DFT results

formula	space group	system	functional	remark	electron band mass [m_0]
Ga2SeTe2	Cc	-	GLLB-SC	-	0.24
ordered In0.5Al0.5N	Pna21	-	DFT (r2SCAN)	-	0.23
C18H18Cl2F4N2Pd	P-1	-	r2SCAN+rVV10	-	14.00
MoO3Y	Pnma	-	HSE06 with spin-orbit coupling where it matters, over all directions	without spin-orbit coupling	1.19
CH3N3O2S	P-1	+1% uniaxial strain along [001]	r2SCAN+rVV10	-	4.80
Y2CBr2	R-3m	sheet, 2 layers	optB88-vdW	-	0.34
As2Mg2Sr	P-3m1	-	r2SCAN+rVV10	-	0.39
HISTh	R3m	-	r2SCAN+rVV10	-	1.80
KLiS2Zn	I-4m2	-	DFT (r2SCAN)	-	0.30
Cd2Cl9Cs3Ge	P-3m1	-	r2SCAN+rVV10	-	0.32
Au2CrFeS4	P-3m1	-	DFT (r2SCAN)	-	1.50
Tl2PbGeBr6	R3	-	MS0	-	0.41
CdPSb3Si2Zn	P1	-	DFT (LDA)	-	0.19
BiGeSe3	R-3	-	HSE06+D3(BJ)	-	0.13
In2ZrBr6	P4/mnc	-	r2SCAN+rVV10	-	1.60
Bi2Mg2Ra	P-3m1	-	r2SCAN+rVV10	-	0.07